According to r²SCAN, SrNbIr2Al (I-4m2) has an a of 4.253 Å and a cell parameter along the c axis of 11.11 Å.